## C₅H₅AuClNO (space group No. 2)
r²SCAN+rVV10 results
N 2p orbital occupancy per atom: 3.7
nitrogen 2p band centre (filled states only, valence band top at zero): -6.35 eV
H 1s orbital occupancy per atom: 0.6
hydrogen 1s band centre (filled states only, valence band top at zero): -7.16 eV
Au 5d orbital occupancy per atom: 9.5
gold 5d band centre (filled states only, valence band top at zero): -2.29 eV

## Zn₂Mg₂S₂SeTe (space group No. 6)
PET-OMat-S (machine-learned potential) results
G_VRH: 20.04 GPa
VRH-averaged elastic modulus E: 53.16 GPa
highest Γ-point phonon frequency of the simulation cell: 336.6 1/cm
formation energy referenced to the Pm phases of Zn₄S₂SeTe and Mg₄S₂SeTe: -3.626 meV atom⁻¹
ν (Hill average): 0.326
longitudinal wave speed cL in a polycrystal: 4.547 km s⁻¹

## SrAg2SnS4 (space group I222)
HSE06 + spin-orbit coupling results
a-axis electrical conductivity per relaxation time σ/τ of the undoped material at 600 K: 7.7e-05 ×10¹⁸ per Ω m s
a-axis electrical conductivity per relaxation time σ/τ of the undoped material at 900 K: 0.0050 ×10¹⁸ per Ω m s
b-axis electrical conductivity per relaxation time σ/τ of the undoped material at 600 K: 6.1e-05 ×10¹⁸ per Ω m s
b-axis electrical conductivity per relaxation time σ/τ of the undoped material at 900 K: 0.0039 ×10¹⁸ per Ω m s
undoped conductivity σ along lattice vector c divided by scattering time τ at 600 K: 3.3e-05 ×10¹⁸ per Ω m s
undoped conductivity σ along lattice vector c divided by scattering time τ at 900 K: 0.0022 ×10¹⁸ per Ω m s

## Sn₂ZrBa₃O₉ (space group No. 164), p-type transport
HSE06 + spin-orbit coupling results
Seebeck coefficient at 900 K and a carrier concentration of 1e+18 cm⁻³: 833 uV/K
Seebeck coefficient at 900 K and a carrier concentration of 1e+19 cm⁻³: 634 uV/K
Seebeck coefficient at 900 K and a carrier concentration of 1e+20 cm⁻³: 436 uV/K
Seebeck coefficient at 900 K and a carrier concentration of 1e+21 cm⁻³: 238 uV/K

## Y3TaN4 (space group Cmmm)
r2SCAN meta-GGA results
shortest Ta–N distance: 2.20 Å
shortest Y–N distance: 2.37 Å

## strontium oxide chloride (Sr₄OCl₆) (space group No. 186), (112̄0) slab, terminated by Cl (out of SrCl₂) over SrCl (out of SrCl₂) and Sr₂OCl₂, from the bulk band edges
r²SCAN+rVV10 results
surface ionization energy: 6.70 eV

## Fr2KVF6 (space group R-3m)
r²SCAN+U results
francium electric field gradient (Vzz): 1.45 ×10²¹ V/m²
η of the EFG at Fr: 0.00
potassium electric field gradient (Vzz): -0.041 ×10²¹ V/m²
η of the EFG at K: 0.00
absolute value of eQV_zz/h at the potassium nucleus: 0.060 MHz
highest K NQR frequency: 0.030 MHz

## a-Te-Ge-Sb-Sn (30 at.% Ge, 19 at.% Sb and 12 at.% Sn, balance Te)
r²SCAN+rVV10 results
remark: a learned potential made the glass
density d: 5.80 g/cm3

## HgCuAgGeS₄ (space group No. 82)
r2SCAN meta-GGA results
η of the EFG at Ge: 0.00
sulfur electric field gradient (Vzz): 11.8 ×10²¹ V/m²
η of the EFG at S: 0.60

## Pd8PtAs2 (space group C2/m)
r2SCAN meta-GGA results
CIELAB lightness L*: 81
a*: 1
yellowness (b*): 3
chroma C*: 3

## C6H14N4O8S2 (space group Cc)
r²SCAN+rVV10 results
distance to the convex hull: 116 meV atom⁻¹
cohesion energy: 4.39 eV atom⁻¹
ρ_calc: 1.93 g/cm3

## Pt₂Rh₂Re (space group No. 139), (103) slab
r2SCAN meta-GGA results
specific surface energy: 2.33 J/m²